HfTaNi in P4/mbm / r2SCAN, quasi-harmonic to first order / mean linear thermal expansion coefficient at 300 K from r2SCAN: 8.5 ppm/K / r²SCAN mean coefficient of linear thermal expansion (CLTE) between 300 and 1000 K: 9.0 ppm/K / r2SCAN-calculated mean Grüneisen constant at 300 K: 1.83 / r2SCAN thermal pressure coefficient at 300 K: 4.51 MPa/K